Simulation summary

crystal  symmetry  system  method  remark  result
CrMn2Ru  Fm-3m  -  r2SCAN + spin-orbit coupling  -  orbital moment μL of Cr for spins parallel to the a axis -0.010 μ_B; orbital moment μL of Mn for spins parallel to the a axis 0.013 μ_B; orbital moment μL of Ru for spins parallel to the a axis -0.037 μ_B
K2Se5  C2/m  -  HSE06  -  calculated bandgap energy 1.36 eV
stannite Cu2ZnGeS4  I-42m  Ge on Zn's site  r2SCAN with HSE06 band edges  further charges may be stable  (+/2+) double donor level above the valence band 0.38 eV; (+/2+) double donor level below the conduction band 1.27 eV; (0/+) donor level above the valence band 0.62 eV; (0/+) donor level below the conduction band 1.02 eV
La2AlSb4  P-4m2  -  r2SCAN+rVV10  -  5d-projected electron count per La site in the occupied bands 2.2; occupied La 5d band center relative to the Fermi level -2.92 eV; 4f-projected electron count per La site in the occupied bands 0.2; occupied La 4f band center relative to the Fermi level -1.88 eV; 3p-projected electron count per Al site in the occupied bands 2.0; 5s-projected electron count per Sb site in the occupied bands 1.5
RhPd4Au  C2/m  -  r²SCAN  -  Rh 4d contribution to N(EF) in states per eV per Rh atom 1.53; Pd 4d contribution to N(EF) in states per eV per Pd atom 0.85; Au 5d contribution to N(EF) in states per eV per Au atom 0.30
In6NP4As  R3  (0001) biaxial strain, ε = -1%  GFN1-xTB (tight binding)  -  lowest Γ-point phonon frequency excluding acoustic modes (imaginary reported as negative) 40.40 cm⁻¹
IrSbS (001)  Pca2_1  terminated by Sb over Ir, from the bulk band edges  HSE06  -  CBM depth below vacuum 4.35 eV
Be2SnSiAs4  I-4  P on Si's site  r2SCAN with HSE06 band edges  further charges may be stable  no. of unpaired electrons for defect charge +1 0.00; no. of unpaired electrons for defect charge 0 1
VIr5Ga4  P4/mmm  -  r²SCAN  -  magnitude of ms(V) with SOC 0.90 μ_B
Cs2IrTe3O12  C2/m  -  r²SCAN  -  one-dimensional rms displacement of Cs atoms at 0 K 0.045 Å; one-dimensional rms displacement of Ir atoms at 0 K 0.025 Å; one-dimensional rms displacement of Te atoms at 0 K 0.027 Å; one-dimensional rms displacement of O atoms at 0 K 0.058 Å
La2PdInO6  P21/c  -  r2SCAN shifted to the HSE06 gap  -  calculated E_onset − Eg 0.19 eV; photon energy at which the direct absorption coefficient reaches 10 μm⁻¹ 2.21 eV; direct absorption coefficient at 589 nm 3.3 per μm; ideal solar cell efficiency η (thickness L = 0.5 μm, direct absorption) 20.6 %
BaTiIrO6  P312  absolute temperature 600 K  r²SCAN  -  κL along a 2.1 W/mK; κL along b 2.1 W/mK; κL along c 1.2 W/mK